{"compound": "TaLiO2", "space_group": "P6_3/mmc", "system": "F_i center", "method": "r2SCAN meta-GGA", "volume that one added F atom takes up [Å³]": 18.9, "change of the cell's net moment with one F atom added [μB]": 0.00}